Calculated properties

α-SnS (Pnma) | r2SCAN+rVV10 | entropy of lattice vibrations at 50 K: 12.2 J/(mol K) | entropy of lattice vibrations at 100 K: 30.4 J/(mol K) | entropy of lattice vibrations at 200 K: 58.0 J/(mol K) | entropy of lattice vibrations at 298 K: 76.2 J/(mol K) | entropy of lattice vibrations at 600 K: 110.2 J/(mol K) | entropy of lattice vibrations at 1000 K: 135.4 J/(mol K); vs lab value: standard entropy = 77 J/(mol K) (orthorhombic, 298 K)
Sr2GeO4 (Fddd) | DFT (r2SCAN) | entropy of lattice vibrations at 50 K: 14.0 J/(mol K) | entropy of lattice vibrations at 100 K: 47.6 J/(mol K) | entropy of lattice vibrations at 200 K: 112.7 J/(mol K) | entropy of lattice vibrations at 298 K: 163.8 J/(mol K) | entropy of lattice vibrations at 600 K: 270.9 J/(mol K) | entropy of lattice vibrations at 1000 K: 356.3 J/(mol K)
InSe₂O₅F (C222₁, no. 20) | DFT (r2SCAN) | entropy of lattice vibrations at 50 K: 22.5 J/(mol K) | entropy of lattice vibrations at 100 K: 66.6 J/(mol K) | entropy of lattice vibrations at 200 K: 146.7 J/(mol K) | entropy of lattice vibrations at 298 K: 210.6 J/(mol K) | entropy of lattice vibrations at 600 K: 345.6 J/(mol K) | entropy of lattice vibrations at 1000 K: 454.5 J/(mol K)
Ba₃In₂O₆ (I4/mmm, no. 139) | DFT (r2SCAN) | entropy of lattice vibrations at 50 K: 35 J/(mol K) | entropy of lattice vibrations at 100 K: 110 J/(mol K) | entropy of lattice vibrations at 200 K: 234 J/(mol K) | entropy of lattice vibrations at 298 K: 324 J/(mol K) | entropy of lattice vibrations at 600 K: 503 J/(mol K) | entropy of lattice vibrations at 1000 K: 639 J/(mol K)
Ag₂CdSnSeS₃ (Cm, no. 8) | r2SCAN+rVV10 | entropy of lattice vibrations at 50 K: 72.8 J/(mol K) | entropy of lattice vibrations at 100 K: 145.6 J/(mol K) | entropy of lattice vibrations at 200 K: 252.0 J/(mol K) | entropy of lattice vibrations at 298 K: 324.8 J/(mol K) | entropy of lattice vibrations at 600 K: 459.2 J/(mol K) | entropy of lattice vibrations at 1000 K: 560.0 J/(mol K)
RuP₂O₇ (P1̄, no. 2) | DFT (r2SCAN) | entropy of lattice vibrations at 50 K: 8 J/(mol K) | entropy of lattice vibrations at 100 K: 32 J/(mol K) | entropy of lattice vibrations at 200 K: 90 J/(mol K) | entropy of lattice vibrations at 298 K: 144 J/(mol K) | entropy of lattice vibrations at 600 K: 274 J/(mol K) | entropy of lattice vibrations at 1000 K: 389 J/(mol K)
Li₂CeMgSe₄ (P2/m, no. 10) | DFT (r2SCAN) | entropy of lattice vibrations at 50 K: 33.6 J/(mol K) | entropy of lattice vibrations at 100 K: 105.6 J/(mol K) | entropy of lattice vibrations at 200 K: 217.6 J/(mol K) | entropy of lattice vibrations at 298 K: 292.0 J/(mol K) | entropy of lattice vibrations at 600 K: 428.0 J/(mol K) | entropy of lattice vibrations at 1000 K: 528.8 J/(mol K)
AuBr (P4₂/ncm, no. 138) | r2SCAN+rVV10 | entropy of lattice vibrations at 50 K: 25.2 J/(mol K) | entropy of lattice vibrations at 100 K: 49.8 J/(mol K) | entropy of lattice vibrations at 200 K: 80.6 J/(mol K) | entropy of lattice vibrations at 298 K: 99.6 J/(mol K) | entropy of lattice vibrations at 600 K: 134.0 J/(mol K) | entropy of lattice vibrations at 1000 K: 159.4 J/(mol K)
Zr₃Fe₂Si₃ (Cmcm, no. 63) | DFT (r2SCAN) | entropy of lattice vibrations at 50 K: 9.6 J/(mol K) | entropy of lattice vibrations at 100 K: 50.4 J/(mol K) | entropy of lattice vibrations at 200 K: 136.8 J/(mol K) | entropy of lattice vibrations at 298 K: 204.0 J/(mol K) | entropy of lattice vibrations at 600 K: 334.4 J/(mol K) | entropy of lattice vibrations at 1000 K: 434.4 J/(mol K)
Ca2Mo3O8 (P-1) | r2SCAN+U | entropy of lattice vibrations at 50 K: 13 J/(mol K) | entropy of lattice vibrations at 100 K: 55 J/(mol K) | entropy of lattice vibrations at 200 K: 153 J/(mol K) | entropy of lattice vibrations at 298 K: 243 J/(mol K) | entropy of lattice vibrations at 600 K: 439 J/(mol K) | entropy of lattice vibrations at 1000 K: 598 J/(mol K)
ZrGeSeS3 (Cmc21) | r2SCAN+rVV10 | entropy of lattice vibrations at 50 K: 15.6 J/(mol K) | entropy of lattice vibrations at 100 K: 53.4 J/(mol K) | entropy of lattice vibrations at 200 K: 123.6 J/(mol K) | entropy of lattice vibrations at 298 K: 175.2 J/(mol K) | entropy of lattice vibrations at 600 K: 274.2 J/(mol K) | entropy of lattice vibrations at 1000 K: 349.2 J/(mol K)
FrLuMo₂O₈ (P3̄m1, no. 164) | r2SCAN+U | entropy of lattice vibrations at 50 K: 61 J/(mol K) | entropy of lattice vibrations at 100 K: 137 J/(mol K) | entropy of lattice vibrations at 200 K: 254 J/(mol K) | entropy of lattice vibrations at 298 K: 341 J/(mol K) | entropy of lattice vibrations at 600 K: 518 J/(mol K) | entropy of lattice vibrations at 1000 K: 662 J/(mol K)
AgGaO2 (Pna21) | DFT (r2SCAN) | entropy of lattice vibrations at 50 K: 18.4 J/(mol K) | entropy of lattice vibrations at 100 K: 42.4 J/(mol K) | entropy of lattice vibrations at 200 K: 81.6 J/(mol K) | entropy of lattice vibrations at 298 K: 111.6 J/(mol K) | entropy of lattice vibrations at 600 K: 173.2 J/(mol K) | entropy of lattice vibrations at 1000 K: 222.0 J/(mol K)
CH5FO4PSc (P212121) | r2SCAN+rVV10 | entropy of lattice vibrations at 50 K: 13 J/(mol K) | entropy of lattice vibrations at 100 K: 47 J/(mol K) | entropy of lattice vibrations at 200 K: 118 J/(mol K) | entropy of lattice vibrations at 298 K: 178 J/(mol K) | entropy of lattice vibrations at 600 K: 321 J/(mol K) | entropy of lattice vibrations at 1000 K: 451 J/(mol K)
Ca₃AlN₃ (P2₁/c, no. 14) | DFT (r2SCAN) | entropy of lattice vibrations at 50 K: 6.3 J/(mol K) | entropy of lattice vibrations at 100 K: 29.4 J/(mol K) | entropy of lattice vibrations at 200 K: 86.8 J/(mol K) | entropy of lattice vibrations at 298 K: 136.5 J/(mol K) | entropy of lattice vibrations at 600 K: 242.9 J/(mol K) | entropy of lattice vibrations at 1000 K: 329.0 J/(mol K)
Cs₂PtH₆ (Fm3̄m, no. 225) | DFT (r2SCAN) | entropy of lattice vibrations at 50 K: 52.2 J/(mol K) | entropy of lattice vibrations at 100 K: 99.9 J/(mol K) | entropy of lattice vibrations at 200 K: 157.5 J/(mol K) | entropy of lattice vibrations at 298 K: 199.8 J/(mol K) | entropy of lattice vibrations at 600 K: 297.9 J/(mol K) | entropy of lattice vibrations at 1000 K: 389.7 J/(mol K)
BeSnSb2 (I-42d) | r2SCAN+rVV10 | entropy of lattice vibrations at 50 K: 20.8 J/(mol K) | entropy of lattice vibrations at 100 K: 53.2 J/(mol K) | entropy of lattice vibrations at 200 K: 102.0 J/(mol K) | entropy of lattice vibrations at 298 K: 136.0 J/(mol K) | entropy of lattice vibrations at 600 K: 201.6 J/(mol K) | entropy of lattice vibrations at 1000 K: 251.6 J/(mol K)
Ag₃SnCl₂F₆ (C2/m, no. 12) | DFT (r2SCAN) | entropy of lattice vibrations at 50 K: 79 J/(mol K) | entropy of lattice vibrations at 100 K: 175 J/(mol K) | entropy of lattice vibrations at 200 K: 323 J/(mol K) | entropy of lattice vibrations at 298 K: 425 J/(mol K) | entropy of lattice vibrations at 600 K: 623 J/(mol K) | entropy of lattice vibrations at 1000 K: 773 J/(mol K)
La₁₅GdO₂₄ (C2, no. 5) | DFT (r2SCAN) | entropy of lattice vibrations at 50 K: 76 J/(mol K) | entropy of lattice vibrations at 100 K: 280 J/(mol K) | entropy of lattice vibrations at 200 K: 692 J/(mol K) | entropy of lattice vibrations at 298 K: 1012 J/(mol K) | entropy of lattice vibrations at 600 K: 1656 J/(mol K) | entropy of lattice vibrations at 1000 K: 2156 J/(mol K)
BaCaSi (Pnma, no. 62) | DFT (r2SCAN) | entropy of lattice vibrations at 50 K: 18.0 J/(mol K) | entropy of lattice vibrations at 100 K: 46.8 J/(mol K) | entropy of lattice vibrations at 200 K: 89.7 J/(mol K) | entropy of lattice vibrations at 298 K: 117.9 J/(mol K) | entropy of lattice vibrations at 600 K: 168.9 J/(mol K) | entropy of lattice vibrations at 1000 K: 207.0 J/(mol K)
AgP2O6 (Cmcm) | DFT (r2SCAN) | entropy of lattice vibrations at 50 K: 13.5 J/(mol K) | entropy of lattice vibrations at 100 K: 43.2 J/(mol K) | entropy of lattice vibrations at 200 K: 102.6 J/(mol K) | entropy of lattice vibrations at 298 K: 153.9 J/(mol K) | entropy of lattice vibrations at 600 K: 273.6 J/(mol K) | entropy of lattice vibrations at 1000 K: 377.1 J/(mol K)
Ag₂TiSnS₄ (Pmn2₁, no. 31) | DFT (r2SCAN) | entropy of lattice vibrations at 50 K: 67.2 J/(mol K) | entropy of lattice vibrations at 100 K: 139.2 J/(mol K) | entropy of lattice vibrations at 200 K: 244.0 J/(mol K) | entropy of lattice vibrations at 298 K: 315.2 J/(mol K) | entropy of lattice vibrations at 600 K: 448.8 J/(mol K) | entropy of lattice vibrations at 1000 K: 549.6 J/(mol K)
CuZnCr4Se8 (F-43m) | DFT (r2SCAN) | entropy of lattice vibrations at 50 K: 41 J/(mol K) | entropy of lattice vibrations at 100 K: 146 J/(mol K) | entropy of lattice vibrations at 200 K: 329 J/(mol K) | entropy of lattice vibrations at 298 K: 456 J/(mol K) | entropy of lattice vibrations at 600 K: 692 J/(mol K) | entropy of lattice vibrations at 1000 K: 868 J/(mol K)
Rb₂MnCl₆ (Fm3̄m, no. 225) | r2SCAN+U+rVV10 | entropy of lattice vibrations at 50 K: 53.1 J/(mol K) | entropy of lattice vibrations at 100 K: 134.1 J/(mol K) | entropy of lattice vibrations at 200 K: 256.5 J/(mol K) | entropy of lattice vibrations at 298 K: 337.5 J/(mol K) | entropy of lattice vibrations at 600 K: 489.6 J/(mol K) | entropy of lattice vibrations at 1000 K: 603.0 J/(mol K)